Formula & Space group & Theory & Remark & Result \\
\hline
Sr2NiTeO6 & #87 & r2SCAN+U & - & unit-cell volume 248.2 Å³; number of formula units Z 2; volume per atom 12.41 Å³ \\
BaPt2B2 & #70 & r2SCAN meta-GGA & - & unit-cell volume 678.4 Å³; number of atoms in the cell 40; volume per atom 16.96 Å³ \\
CaTiO3 (calcium titanate) & #161 & HSE06 hybrid DFT & - & unit-cell volume (hexagonal axes, Z = 6) 338.7 Å³ \\
VMnIn & I4mm & optB88-vdW & - & unit-cell volume 89.26 Å³; number of formula units Z 2 \\
Na3ScI6 & #225 & DFT (PBE) & - & unit-cell volume 1700 Å³; number of atoms in the cell 40; volume per atom 42.50 Å³ \\
Hf2OsIr5 & I4/mmm & r2SCAN meta-GGA & - & unit-cell volume 245.4 Å³; number of atoms in the cell 16 \\
InGaAlN3 & P3m1 & DFT (PBEsol) & - & unit-cell volume 148.6 Å³; number of atoms in the cell 12 \\
BaAl2O4 (barium aluminate) & #5 & MS0 & - & unit-cell volume (28 atoms) 419.0 Å³ \\
Mo9O26 & P2/c & r2SCAN+U & - & unit-cell volume 1002 Å³; number of formula units Z 2; volume per atom 14.32 Å³ \\
RbCdF2Br & #99 & PET-MAD-S 1.6 (machine-learned potential) & - & unit-cell volume 121.8 Å³; number of formula units Z 1; volume per atom 24.35 Å³ \\
InAl5 & #10 & DFT (PBE) & - & unit-cell volume 110.2 Å³; number of atoms in the cell 6 \\
BaCuZnAs2 & #119 & MS-B86bl & - & unit-cell volume (Z = 2) 218.6 Å³; volume per atom 21.86 Å³ \\
Mg2Al2Se5 & #164 & r2SCAN+rVV10 & - & unit-cell volume 208.3 Å³; number of atoms in the cell 9 \\
Fe3CuZn4 & #229 & PET-OMat-S (machine-learned potential) & not the ground state & unit-cell volume 203.1 Å³; number of formula units Z 2 \\
Al4P2AsSb & Cm & PET-OMAD-S (machine-learned potential) & - & unit-cell volume 368.0 Å³; number of atoms in the cell 16 \\
TlPaVO5 & #15 & r2SCAN meta-GGA & - & unit-cell volume 548.2 Å³; number of formula units Z 4; volume per atom 17.13 Å³ \\
Ta2Fe3Ge & #194 & r2SCAN meta-GGA & - & unit-cell volume (Z = 2) 163.1 Å³ \\
PrPd3O4 & #223 & DFT (PBE) & - & unit-cell volume 209.8 Å³; number of atoms in the cell 16 \\
Pu2RuPd & #123 & DFT (PBE) & - & unit-cell volume (8 atoms) 164.6 Å³ \\
LiScS2 & R-3m & HSE06 hybrid DFT & - & unit-cell volume (hexagonal axes) 213.5 Å³; number of formula units Z 3; volume per atom 17.79 Å³ \\
Hg2SeTe & #160 & Stillinger-Weber (force field) & - & unit-cell volume (hexagonal axes) 370.0 Å³; number of atoms in the cell 12; volume per atom 30.84 Å³ \\
antiperovskite Co3InN & - & r2SCAN meta-GGA & - & unit-cell volume (5 atoms) 55.79 Å³ \\
Y2Zn2O5 & #14 & r2SCAN meta-GGA & - & unit-cell volume 976.3 Å³; number of formula units Z 8 \\
L10 iron palladium & - & DFT-LDA & - & unit-cell volume (Z = 1) 25.54 Å³ \\
ZnIn2GeO6 & R3 & r2SCAN meta-GGA & - & unit-cell volume (hexagonal axes) 335.6 Å³; number of formula units Z 3; volume per atom 11.19 Å³ \\
TaMo3Ir2Co2 & #42 & r2SCAN meta-GGA & - & unit-cell volume 450.5 Å³; number of formula units Z 4 \\
NaGaSbH & #156 & DFT (PBEsol) & - & unit-cell volume (Z = 1) 84.25 Å³; volume per atom 21.06 Å³ \\
NbWMo4 & #156 & HSE06 hybrid DFT & - & unit-cell volume (6 atoms) 94.87 Å³ \\
CuSi2N3 & #9 & r2SCAN meta-GGA & - & unit-cell volume (24 atoms) 232.6 Å³; volume per atom 9.690 Å³ \\
LuSc3S4F4 & #107 & SevenNet-0+D3(BJ) (machine-learned potential) & - & unit-cell volume (24 atoms) 337.3 Å³ \\
Fe3Co3Pd2 & #99 & EAM (force field) & - & unit-cell volume (Z = 1) 97.73 Å³ \\
RbHg2AlTe4 & #23 & PET-OMAD-S+D3(BJ) (machine-learned potential) & doubtful: it relaxed to a cell whose proportions differ from the given one's by over 8% & unit-cell volume (Z = 2) 518.5 Å³ \\